- ordered Ge0.6875Si0.3125O2 (Cmmm): r2SCAN modulus of elasticity in shear 169 GPa, Young modulus 419 GPa
- CuV2Se2S2 (F-43m): r2SCAN modulus of elasticity in shear 37.8 GPa, Young modulus 99.6 GPa, Poisson's ratio ν 0.32, volumetric mass density 5.01 g/cm3, modulus of hydrostatic compression 90.6 GPa, universal anisotropy factor AU 0.15
- potassium lanthanum titanium oxide (KLaTiO4) (P4/nmm): r2SCAN modulus of elasticity in shear 48.9 GPa, Young modulus 127 GPa, Poisson's ratio ν 0.29, volumetric mass density 4.85 g/cm3, modulus of hydrostatic compression 101 GPa, universal anisotropy factor AU 0.81
- strontium gold zinc antimonide (Sr3Au2Zn2Sb4) (P-3m1): r2SCAN+rVV10 modulus of elasticity in shear 27.4 GPa, Young modulus 70.2 GPa, Poisson's ratio ν 0.28, volumetric mass density 7.00 g/cm3, modulus of hydrostatic compression 51.1 GPa, universal anisotropy factor AU 0.74
- intermetallic V3Co2Rh3 (Immm): r2SCAN modulus of elasticity in shear 89.0 GPa, Young modulus 232 GPa, Poisson's ratio ν 0.30, volumetric mass density 9.38 g/cm3, modulus of hydrostatic compression 196 GPa, universal anisotropy factor AU 1.3
- intermetallic MgZn11Al (C2/m): r2SCAN modulus of elasticity in shear 30.8 GPa, Young modulus 82.2 GPa, Poisson's ratio ν 0.33, volumetric mass density 6.48 g/cm3, modulus of hydrostatic compression 82.3 GPa, universal anisotropy factor AU 0.22
- Hf3Mn3Ge2Si (P-62m): r2SCAN modulus of elasticity in shear 90.0 GPa, Young modulus 221 GPa, Poisson's ratio ν 0.23, volumetric mass density 9.96 g/cm3, modulus of hydrostatic compression 136 GPa, universal anisotropy factor AU 0.22
- MnSb4O12 (P1): r2SCAN+U modulus of elasticity in shear 83 GPa, Young modulus 204 GPa